First-principles data

## β-In0.25Ga1.75O3/β-Al0.25In0.25Ga1.5O3 on β-Al0.25In0.25Ga1.5O3(001)
a dielectric-dependent hybrid + SOC results
remark: this method failed a lab check: barrier for holes
band offset VBM(β-In₀.₂₅Ga₁.₇₅O₃) − VBM(β-Al₀.₂₅In₀.₂₅Ga₁.₅O₃): -0.012 eV

## orthorhombic AlCrMg₁₄ (Amm2)
DFT (r2SCAN) results
Fermi-level DOS projected onto Cr 3d orbitals (per eV per Cr atom): 0.41
Fermi-level DOS projected onto Al 3p orbitals (per eV per Al atom): 0.40

## As₁₀Te₉₀ glass (at.%)
r2SCAN+rVV10 results
density ρ: 5.656 g/cm3
Young's modulus: 18.978 GPa
⟨CN⟩: 2.316
energy of formation ΔEf: 0.127 eV per atom

## trigonal Ir₂Sn₅Zn₃ (P3)
DFT (r2SCAN) results
formation energy: -0.19 eV per atom

## monoclinic Au₂Sc₂Zn₃ (C2/m)
DFT (r2SCAN) results
elastic tensor component C44: 62.1 GPa
elastic tensor component C55: 42.3 GPa
elastic tensor component C66: 44.3 GPa
elastic tensor component C15: -1.4 GPa
elastic tensor component C25: -0.3 GPa
elastic tensor component C35: 12.0 GPa

## P4/mmm titanium aluminide (110) deposited on F4̄3m aluminum phosphide (110)
r2SCAN+rVV10 with HSE06 band edges results
remark: this method failed a lab check: a barrier's change between two metals on one substrate
barrier height ΦBn: 0.57 eV
barrier height ΦBp: 1.69 eV

## Fm3̄m hafnium oxide (111) with an I4₁md niobium arsenide (101) overlayer
r2SCAN+rVV10 results
shortest interatomic distance across the interface: 2.07 Å
interfacial dipole energy: 0.33 eV

## zinc-blende cadmium(II) telluride, vacancy-mediated Cl diffusion on the Te sublattice, triply positive
RPA+ on r2SCAN's orbitals results
remark: The guest and the vacancy have formal charges of one sign, so they may repel, and be kept together only by the definition; The lowest form's or the saddle's largest moves, in the smaller cell and then in HSE06, add up to over 0.8 Å, so HSE06's value is less sure; this method missed its lab check
energy barrier for migration in three dimensions: 1.11 eV

## tetragonal Nb₈PdSb₄Si₂ (I4̄2m)
DFT (r2SCAN) results
interband contribution to ε2 at 0.5 eV: 45
interband contribution to ε2 at 0.75 eV: 27
interband contribution to ε2 at 1 eV: 29
interband contribution to ε2 at 1.25 eV: 29
interband contribution to ε2 at 1.5 eV: 28
interband contribution to ε2 at 2 eV: 23

## orthorhombic C₄CrSc₃ (Immm)
DFT (r2SCAN) results
bulk modulus: 174 GPa

## monoclinic CaClO₂Sb (P2₁/m), (001) biaxial strain, ε = -1%
G0W0+BSE results
lowest direct exciton binding energy: 0.790 eV
optical gap (lowest bright exciton): 5.254 eV
BSE refractive index at 589 nm: 2.039

## tetragonal CaIn₃Rh₄ (P4/mmm)
DFT (r2SCAN) results
shear modulus of elasticity: 68.7 GPa
Young's modulus: 177 GPa
Poisson's ratio (μ): 0.29
density ρ: 9.72 g/cm3
bulk modulus under hydrostatic loading: 140 GPa
universal anisotropic index: 0.05

## FeRhTa₄, (101)-oriented film, around 8 angstroms thick, outermost iron swapped out for ruthenium
DFT (r2SCAN) results
electron work function: 4.52 eV

## SrY2O4 (Cmcm), interstitial O
r2SCAN with HSE06 band edges results
number of unpaired electrons (q = +1): 1
number of unpaired electrons (q = 0): 0.00
number of unpaired electrons (q = -2): 0.00

## monoclinic CaK₃O₆Pu₂ (C2/m)
r2SCAN+U results
magnetic polarization J: 0.52 T
spin polarization at the Fermi level: 100 %

## rhombohedral Ba₈Pd₃Pt (R3̄m)
r2SCAN+rVV10 results
interband contribution to ε2 at 3 eV: 4.9
interband contribution to ε2 at 5 eV: 3.4